Al2 Nb1 Ru3 (P4/mmm) by r2SCAN → real part of the dielectric constant at a wavelength of 633 nm 17, ε″(633 nm) 22
BaPtAs2 (Cm) by r²SCAN+rVV10 → real part of the dielectric constant at a wavelength of 633 nm 7.3, ε″(633 nm) 16
Au3 Pd2 Ti2 (C2/m) by r2SCAN → real part of the dielectric constant at a wavelength of 633 nm 6.2, ε″(633 nm) 28
Pt2 Zn15 Zr2 (R-3m) by r2SCAN → real part of the dielectric constant at a wavelength of 633 nm -3.5, ε″(633 nm) 17
Ir1 Ni2 Zn3 Zr3 (P-62m) by r2SCAN → real part of the dielectric constant at a wavelength of 633 nm 11, ε″(633 nm) 18
CaLaPd5As2 (P4/mmm) by r2SCAN → real part of the dielectric constant at a wavelength of 633 nm -2.2, ε″(633 nm) 16
Ir3 Sc2 Si1 (R-3m) by r2SCAN → real part of the dielectric constant at a wavelength of 633 nm -0.81, ε″(633 nm) 25
Bi1 Zr7 (Fm-3m) by r2SCAN → real part of the dielectric constant at a wavelength of 633 nm -1.0, ε″(633 nm) 21
Ru3 Ta1 V2 (P4/mmm) by r2SCAN → real part of the dielectric constant at a wavelength of 633 nm 19, ε″(633 nm) 44
Bi2 Mg2 Y1 (P-3m1) by r²SCAN+rVV10 → real part of the dielectric constant at a wavelength of 633 nm 11, ε″(633 nm) 12
C2 S1 Se2 Y6 (C2/m) by r2SCAN → real part of the dielectric constant at a wavelength of 633 nm 5.7, ε″(633 nm) 5.9
Ca3 In8 Mg3 (Immm) by r2SCAN → real part of the dielectric constant at a wavelength of 633 nm -6.3, ε″(633 nm) 33
YPd5P (P4/mmm) by r2SCAN → real part of the dielectric constant at a wavelength of 633 nm 3.9, ε″(633 nm) 29
Al1 Sc1 Sn1 Zn1 (Pmmm) by r2SCAN → real part of the dielectric constant at a wavelength of 633 nm 1.5, ε″(633 nm) 34
Zr4NbRu5 (P4/mmm) by r2SCAN → real part of the dielectric constant at a wavelength of 633 nm 8.1, ε″(633 nm) 24
Co4 Ga3 Mn1 (Pmmm) by r2SCAN → real part of the dielectric constant at a wavelength of 633 nm 4.2, ε″(633 nm) 17
ScHf4Zr4 (I4/mmm) by r2SCAN → real part of the dielectric constant at a wavelength of 633 nm -5.4, ε″(633 nm) 16
Cu1 La1 Mg1 Sn2 (I-4m2) by r2SCAN → real part of the dielectric constant at a wavelength of 633 nm 5.5, ε″(633 nm) 22
Hf1 Pt2 Sc1 (Cmcm) by r2SCAN → real part of the dielectric constant at a wavelength of 633 nm -6.6, ε″(633 nm) 16
Fe1 O6 Sn1 Sr2 (P4/mmm) by r²SCAN+U → real part of the dielectric constant at a wavelength of 633 nm 2.9, ε″(633 nm) 1.8
As3 Pt4 Sn1 Sr2 (P-4m2) by r2SCAN → real part of the dielectric constant at a wavelength of 633 nm -3.7, ε″(633 nm) 11
Ag1 Au2 Si1 Te4 (I-42m) by r²SCAN+rVV10 → real part of the dielectric constant at a wavelength of 633 nm 6.3, ε″(633 nm) 6.2
Ga5 In1 Zn1 (P4/mmm) by r2SCAN → real part of the dielectric constant at a wavelength of 633 nm -51, ε″(633 nm) 27
ZrNb2V9 (R-3m) by r2SCAN → real part of the dielectric constant at a wavelength of 633 nm 2.2, ε″(633 nm) 30